DFT results

crystal	space group	theory	remark	result
trigonal LuAl2Si2	P-3m1, #164	DFT-r2SCAN	-	cell volume (Z = 1) 96.00 Å³
tetragonal Pb5SSe3Te	I4mm, #107	DFT-HSE06	-	cell volume 605.6 Å³; number of atoms in the cell 20
tetragonal V4MoAl	P4/mmm, #123	DFT-r2SCAN	-	cell volume (Z = 1) 83.38 Å³
Sn2PbSi	P-6m2	TM	doubtful: the cell isn't fully relaxed	cell volume (Z = 2) 254.5 Å³
cubic La3Al	Pm-3m, #221	PET-OMat-S (machine-learned potential)	-	cell volume 123.3 Å³; number of atoms in the cell 4
wurtzite beryllium telluride	P6_3mc, #186	r2SCAN+rVV10	-	cell volume 89.60 Å³; number of formula units Z 2
Sc5PdGa4	P4/mmm	r2SCAN+SOC	-	cell volume (Z = 1) 185.2 Å³; volume per atom 18.52 Å³
hexagonal SrPtP	P-6m2, #187	rMS-RPBEl	-	cell volume 67.22 Å³; number of atoms in the cell 3
cubic Ag3CuI4	P-43m, #215	DFT-HSE06	-	cell volume 273.0 Å³; number of atoms in the cell 8
tetragonal Na2CdSnS4	I-42m, #121	MACE-MPA-0 (machine-learned potential)	-	cell volume 372.4 Å³; number of formula units Z 2
rhombohedral Mn6Al2BC	R-3m, #166	DFT-PBEsol	-	cell volume (hexagonal axes) 659.4 Å³; number of atoms in the cell 60
HgS	P3121	DFT-PBEsol	-	cell volume (Z = 3) 123.6 Å³
monoclinic Y4C7	P2_1/c, #14	DFT-r2SCAN	-	cell volume (44 atoms) 636.7 Å³
rhombohedral AgIrS2	R3m, #160	DFT-r2SCAN	-	cell volume (hexagonal axes) 222.0 Å³; number of formula units Z 3
trigonal SbGaAlP3	P3m1, #156	DFT-PBE	-	cell volume 146.7 Å³; number of formula units Z 1
Zr4C2SbTe	P-6m2	rev-vdW-DF2	-	cell volume (Z = 1) 146.3 Å³
monoclinic La3AgO5	P2_1/m, #11	DFT-r2SCAN	-	cell volume 1299 Å³; number of formula units Z 8
monoclinic CrPd6Au2	C2/m, #12	MACE-MPA-0 (machine-learned potential)	not the ground state	cell volume (18 atoms) 286.0 Å³; volume per atom 15.89 Å³
hexagonal WRe3C2	P-6m2, #187	DFT-r2SCAN	-	cell volume (Z = 1) 70.26 Å³
trigonal GeSe (germanium(II) selenide)	P3m1, #156	DFT (LDA)	-	cell volume 47.08 Å³; number of atoms in the cell 2
V2MoO8	P1	DFT-r2SCAN	-	cell volume 145.8 Å³; number of atoms in the cell 11; volume per atom 13.25 Å³
Al4NP2As	Pm	DFT-PBEsol	-	cell volume (8 atoms) 143.2 Å³
Ag6AlSb	Pmm2	PET-MAD-S 1.6 (machine-learned potential)	-	cell volume (8 atoms) 145.1 Å³
orthorhombic Sc2PtZn3	Fmmm, #69	DFT-r2SCAN	-	cell volume 811.2 Å³; number of formula units Z 8; volume per atom 16.90 Å³